According to DFT-r2SCAN, TbAgSn (No. 186) has a DOS at EF of 0.12 per eV per atom. According to DFT-r2SCAN, La3Cu4Al2 (No. 12) has a DOS at EF of 0.75 per eV per atom. At the DFT-r2SCAN level, BaSr3Zn3 (No. 166) shows a DOS at EF of 0.86 per eV per atom. At the r2SCAN+rVV10 level, SrIn2SnBi2 (Pmc21) shows a DOS at EF of 0.28 per eV per atom.